## Co-Ni-Pt compound CoNi$_2$Pt (No. 123)
r2SCAN + spin-orbit coupling results
magnetic anisotropy constant: -3.18 MJ/m³
magnetic anisotropy energy: -0.32 meV per magnetic atom
spin magnetisation: 0.98 T

## Mn$_2$Cl$_3$F (No. 12)
r2SCAN+U+rVV10 results
hole mass (along b): 0.85 m_e
hole mass (at 14° from a): 44 m_e

## V-Mn compound V$_{13}$Mn$_2$ (No. 2)
r2SCAN meta-GGA results
net magnetic moment: 0.19 μB per atom

## Na2OsO5 (Cc)
r2SCAN meta-GGA results
calculated least direct gap: 1.91 eV
calculated band gap with spin-orbit coupling: 1.79 eV

## Cu-Ga-Al compound CuGa$_4$Al (No. 140)
r2SCAN meta-GGA results
nearest neighbours (Cu–Al): 2.52 Å
nearest neighbours (Cu–Ga): 2.63 Å

## lanthanum yttrium titanium oxide La$_3$YTi$_4$O$_{14}$ (No. 166)
r2SCAN meta-GGA results
electron mass (in the ab plane): 1.3 m_e
electron mass (along c): 1.2 m_e

## copper gallium chromium oxide CuGaCrO$_4$ (No. 91)
r2SCAN+U shifted to the HSE06 gap results
onset of direct absorption at 1 per μm: 3.37 eV
calculated onset above band gap: 0.09 eV
onset of direct absorption at 10 per μm: 4.22 eV
direct absorption at 589 nm: 0.00 per μm
efficiency of an ideal solar cell 0.5 μm thick by direct absorption: 1.0 %

## Co-Al compound Co$_7$Al (No. 225)
r2SCAN meta-GGA results
shear modulus: 68 GPa

## silver aluminum boride AgAlB$_4$ (No. 191)
r2SCAN meta-GGA results
density of states within about 0.2 eV of the Fermi level: 0.138 states/eV per atom

## potassium/silicon(100) metal-semiconductor junction
r2SCAN with HSE06 band edges results
electron barrier: 0.608 eV
hole barrier: 0.511 eV
expt.: K on Si: Schottky barrier for electrons 0.73 eV ((111) face, 80 K, n-type Si, polycrystalline metal, UHV cleaved, C-V)

## nickel plutonium fluoride NiPuF$_6$ (No. 148)
HSE06 hybrid DFT results
calculated band gap: 3.57 eV

## strontium aluminum oxide Sr$_2$Al$_6$O$_{11}$ (No. 58), O-site F, site 8h at 0.18 0.55 0.16, in the growth that favours it most
r2SCAN with HSE06 band edges results
remark: further charges may be stable
formation energy with Fermi level in mid gap: -0.21 eV

## yttrium tungsten carbide YWC$_2$ (No. 62)
r2SCAN+D3(BJ)-ATM results
volume: 12.9 Å³ per atom

## ZrNi$_2$Si$_2$/germanium(111) metal-semiconductor junction
r2SCAN with HSE06 band edges results
remark: this method failed its lab check
electron barrier: 0.65 eV
hole barrier: 0.01 eV

## Bi4Te3Se3 (R3m), at 300 K
r2SCAN+rVV10 results
frequency below which heat is carried (50%): 26 cm-1
frequency below which heat is carried (90%): 76 cm-1

## BaSiS3 (C2/c)
r2SCAN+rVV10 and r2SCAN results
electron Frohlich coupling: 3.88
electron polaron binding: 114 meV
hole Frohlich coupling: 3.49
hole polaron binding: 102 meV
hole polaron mass: 3.2 m_e
mean longitudinal polar phonon: 28 meV